[r2SCAN] NaCr5S8 (P2/m): density = 3.47 g/cm³, cohesive energy = 4.11 eV/atom
[r2SCAN] Y2Co2Al (Immm): density = 5.60 g/cm³, energy above competing phases = 5 meV/atom, cohesive energy = 4.53 eV/atom, states at Fermi level = 0.42 per eV per atom
[r2SCAN] Nb1 Ru2 Sc1 Te2 (No. 115): density = 8.23 g/cm³, cohesive energy = 5.27 eV/atom
[r2SCAN] As1 Mn1 N1 Y1 (No. 59): density = 4.74 g/cm³, energy above competing phases = 325 meV/atom, cohesive energy = 4.63 eV/atom, states at Fermi level = 0.73 per eV per atom
[r2SCAN+U] SrCr2O4 (Fd-3m): density = 4.84 g/cm³
[r2SCAN] Ni1 Pd2 Te2 (No. 72): density = 9.36 g/cm³, cohesive energy = 3.78 eV/atom, states at Fermi level = 0.50 per eV per atom
[PBE] WIr3 (P63/mmc): density = 21.40 g/cm³, energy above competing phases = 50 meV/atom, cohesive energy = 7.91 eV/atom, states at Fermi level = 0.64 per eV per atom
[r2SCAN+rVV10] CsBeF3 (Pnma): density = 3.78 g/cm³, energy above competing phases = 5 meV/atom, cohesive energy = 4.88 eV/atom
[BEEF-vdW] Fe2 Ge1 Se5 (No. 5): density = 4.52 g/cm³
[r2SCAN] O10 Si3 Sr1 Y2 (No. 123): density = 5.02 g/cm³, energy above competing phases = 244 meV/atom, cohesive energy = 6.47 eV/atom
[r2SCAN] As2 Hf2 Si1 Ti3 (No. 63): density = 8.46 g/cm³, energy above competing phases = 31 meV/atom, cohesive energy = 5.59 eV/atom, states at Fermi level = 0.57 per eV per atom
[r2SCAN] Al1 As1 Ca2 Fe1 O3 (No. 129): density = 4.44 g/cm³, energy above competing phases = -15 meV/atom, cohesive energy = 5.44 eV/atom, states at Fermi level = 0.09 per eV per atom
[PBEsol] Ge2 La1 Si2 (No. 164): density = 5.369 g/cm³, mean distance to the nearest neighbour = 2.574 Å, lattice constant a = 4.364 Å, lattice constant c = 6.384 Å, mean distance from the Si site to its 4 nearest neighbours = 2.510 Å
[r2SCAN+rVV10] Ba3 Bi1 Br3 O3 (No. 62): density = 5.56 g/cm³, energy above competing phases = 9 meV/atom, cohesive energy = 4.71 eV/atom
[r2SCAN] Al1 B4 Hf1 Mg6 (No. 187): density = 3.53 g/cm³, energy above competing phases = 48 meV/atom, cohesive energy = 4.02 eV/atom, states at Fermi level = 0.28 per eV per atom
[r2SCAN] Pt2 Sn2 Th1 (No. 11): density = 12.78 g/cm³, energy above competing phases = 76 meV/atom, cohesive energy = 5.64 eV/atom, states at Fermi level = 0.42 per eV per atom